Simulation summary

Compound, Symmetry, Method, min. optical phonon freq. at Γ (imag. as negative) [cm-1], Orientation-averaged phonon thermal conductivity at room temperature [W/(m·K)], 300 K lattice thermal conductivity (LTC) transverse to the c axis [W/(m·K)], Lattice thermal conductivity (κxx + κyy + κzz)/3 at room temperature with one isotope per element [W/(m·K)]
InGa4Sb2As3, "R3m, #160", PBEsol, 28.30, 8.178, 9.836, 8.266